| Compound | Symmetry | Theory | Remark | Result |
|---|---|---|---|---|
| Ir5Tl | Cmmm | PET-OMat-S (machine-learned potential) | - | unit cell volume (12 atoms) 189.3 Å³ |
| cubic HoIr | Pm-3m | r2SCANh | - | conventional cell volume (2 atoms) 38.70 Å³ |
| orthorhombic Hf3TaSiGe | Aem2 | GGA-PBEsol | - | volume of the unit cell 426.2 Å³; number of formula units Z 4; volume per atom 17.76 Å³ |
| MnNi2Bi3S6 | C2/m | HSE | doubtful | volume of the conventional unit cell (24 atoms) 509.6 Å³ |
| rhombohedral BaPb2I6 | R-3 | r2SCAN+rVV10 | - | unit cell volume (hexagonal axes) 1221 Å³; number of atoms in the cell 27 |
| tetragonal KInTe2 | I4/mcm | HSEsol | - | volume of the conventional unit cell 536.0 Å³; number of atoms in the cell 16; volume per atom 33.50 Å³ |
| tetragonal Li2CP2 | I4/mmm | AM05 | - | conventional cell volume 240.0 Å³; number of formula units Z 2 |
| hexagonal LaIrPb | P-62m | r²SCAN | - | cell volume V 216.8 Å³; number of formula units Z 3 |
| rhombohedral NaLiNi2F6 | R3 | r2SCAN+U | - | cell volume (hexagonal axes) 327.9 Å³; number of formula units Z 3; volume per atom 10.93 Å³ |
| GdNbO4 | C2/c | SevenNet-l3i5 (machine-learned potential) | - | volume of the unit cell (Z = 4) 315.4 Å³; volume per atom 13.14 Å³ |
| triclinic HfNbSn2S4Se4 | P-1 | HSE06+D3(BJ) | - | unit cell volume 270.1 Å³; number of formula units Z 1 |
| TaGeAs | I4mm | r²SCAN | - | unit cell volume (6 atoms) 97.81 Å³ |